First-principles data

InScSe3 (R3m) / hybrid DFT (HSE06) / computed least direct gap: 1.68 eV / computed band gap with spin-orbit coupling: 1.53 eV / density: 4.75 g/cm³ / energy above competing phases: 22 meV/atom
Ta3Bi7O18 (P1) / r2SCAN with spin-orbit coupling / spin splitting at the valence edge in r2SCAN: 10 meV / linear coefficient of the valence edge's spin splitting in r2SCAN: 0.06 eV Å / share of Rashba's pattern in the valence edge's spins in r2SCAN: 7 % / share of the valence edge's spins on one axis in r2SCAN: 80 % / overall share of the valence edge's spins on one axis in r2SCAN: 80 %